Computed values

Rb2LiUSe4 [P2/m] was studied in r2SCAN+rVV10, where its energy separation to the next valence band of the same spin equals 0.00 eV.